DFT results

| formula | symmetry | method | result |
|---|---|---|---|
| Y3OsO7 | C2221, #20 | r2SCAN meta-GGA | largest spin moment within a sphere 1.36 μB; mean spin splitting in the top 1 eV of filled states 0.016 eV; mean spin splitting in the bottom 1 eV of empty states 0.009 eV; best other order less best altermagnet 0.5 meV per magnetic atom |
| PH2F3 | Cmc21, #36 | r²SCAN+rVV10 | nearest neighbours (P–H) 1.38 Å; nearest neighbours (P–F) 1.56 Å |